DFT results

compound & space group & theory & remark & result \\
\hline
Li2RaPbSe4 & I-42m & PET-MAD-S 1.6 (machine-learned potential) & - & lowest optical phonon at the zone centre (negative if imaginary) 52.53 cm⁻¹ \\
Pd4Pt4Bi & I4/mmm & r²SCAN & - & field gradient Vzz (Pd) -2.75 ×10²¹ V/m²; quadrupole coupling size (Pd) 43.9 MHz; highest NQR line (Pd) 12.9 MHz; field gradient Vzz (Bi) 1.67 ×10²¹ V/m²; field gradient's asymmetry (Bi) 0.00 \\
Sn3Ge2Si3 & P3m1 & HSE & without LO-TO splitting & highest zone-center phonon 380 cm-1 \\
Pt3CrO8 & P6_3mc & r²SCAN & - & magnetic moment 0.17 μB/atom \\